{"formula": "Ti2NiPdCu2Ga2", "sg": "P-4m2", "xc": "r²SCAN", "plasma frequency [eV]": 3.02, "rms Fermi velocity [×10⁵ m/s]": 3.45, "resistivity times mean free path [×10⁻¹⁶ Ω m²]": 19.2, "lowest plasma frequency [eV]": 2.91, "highest plasma frequency [eV]": 3.07, "resistivity times mean free path along best axis [×10⁻¹⁶ Ω m²]": 18.5}
{"formula": "ZrSc₂K₂Se₆", "sg": "C2/m, monoclinic", "xc": "r²SCAN+rVV10", "nearest neighbours (Zr–Se) [Å]": 2.70, "nearest neighbours (Sc–Se) [Å]": 2.71, "nearest neighbours (K–Se) [Å]": 3.24}
{"formula": "Mo2SSe2Te", "sg": "Pmn21", "case": "neutral Mo vacancy (next to 3 S and 3 Se), 24-atom cell, from the pure elements", "xc": "PET-OMAD-S (machine-learned potential)", "remark": "doubtful: it includes the strain energy of another functional's geometry", "formation energy [eV]": 5.28}
{"formula": "BiPO₄", "sg": "Cmcm, orthorhombic", "case": "under an applied pressure of 8 GPa", "xc": "PBEsol", "mean electronic relative permittivity": 4.396, "long-wavelength refractive index (mean over directions)": 2.097}
{"formula": "VBiNaCl₆", "sg": "P-31c, trigonal", "xc": "r²SCAN+U+rVV10", "hole mass (in the ab plane) [m_e]": 11, "hole mass (along c) [m_e]": 15}
{"formula": "ordered Hf₁.₅Ti₀.₅Pd", "sg": "P4mm, tetragonal", "case": "biaxially strained by -2.4% in the (001) plane", "xc": "LDA", "density of states within about 0.2 eV of the Fermi level [states/eV per atom]": 0.708, "mean in-plane stress, positive in tension [GPa]": -2.634}
{"formula": "Ba₂GeO₂Te₂", "sg": "P2₁/m, monoclinic", "xc": "r²SCAN+rVV10", "field gradient Vzz (Ge) [×10²¹ V/m²]": 3.11, "field gradient's asymmetry (Ge)": 0.39, "quadrupole coupling size (Ge) [MHz]": 14.7, "highest NQR line (Ge) [MHz]": 2.43, "field gradient Vzz (O) [×10²¹ V/m²]": 7.36, "field gradient's asymmetry (O)": 0.08}
{"formula": "MoTa₅CN₅", "sg": "P3m1, trigonal", "xc": "LDA", "density of states within about 0.4 eV of the Fermi level [states/eV per atom]": 0.247}
{"formula": "BeLiN₂H₅F₄", "sg": "Pna2₁, orthorhombic", "case": "substitutional chlorine on the fluorine site, 4a site at x = 0.2, y = 0.89, z = 0.8, in equilibrium with the competing phases the host would decompose into", "xc": "r²SCAN with HSE06 band edges", "formation energy with Fermi level at valence band top (charge +1) [eV]": -1.26, "formation energy with Fermi level at valence band top (charge 0) [eV]": 1.01}
{"formula": "VTlBr₄", "sg": "C2/m, monoclinic", "xc": "r²SCAN+U+rVV10", "energy above hull [meV/atom]": 50, "density [g/cm³]": 5.38, "formation energy with spin-orbit coupling [eV/atom]": -0.944}
{"formula": "TiO₅S", "sg": "C2/c, monoclinic", "case": "mobile electrons", "xc": "HSE06 + SOC", "Seebeck coefficient at 600 K (doping 1e+18 per cm³) [μV/K]": -759, "Seebeck coefficient at 600 K (doping 1e+19 per cm³) [μV/K]": -561, "Seebeck coefficient at 600 K (doping 1e+20 per cm³) [μV/K]": -365, "Seebeck coefficient at 600 K (doping 1e+21 per cm³) [μV/K]": -182}
{"formula": "cubic perovskite CsHgF3", "sg": "Pm-3m", "case": "(100) surface, ending in HgF2 over CsF, from the bulk band edges", "xc": "r²SCAN", "surface electron affinity [eV]": 4.90}
{"formula": "Zn₆AgPtSr₂", "sg": "C2/m, monoclinic", "xc": "r²SCAN", "width of hyperbolic range [eV]": 0.00, "mean interband ε2 from 800 to 2500 nm": 45}
{"formula": "Al₃Ag₂", "sg": "I4/mmm, tetragonal", "xc": "r²SCAN", "volume [Å³/atom]": 16.8}
{"formula": "In₂Au₂MgCa", "sg": "P-3m1, trigonal", "case": "with the lattice vectors of SrMgAu₂In₂", "xc": "OFR2", "calculated band gap [eV]": 0.00}
{"formula": "GaNb₃C₂", "sg": "P6₃/mmc, hexagonal", "xc": "r²SCAN", "shear modulus [GPa]": 139, "Young's modulus [GPa]": 345, "Poisson ratio": 0.24, "density [g/cm³]": 7.73, "hydrostatic bulk modulus [GPa]": 219, "universal anisotropy index": 0.11}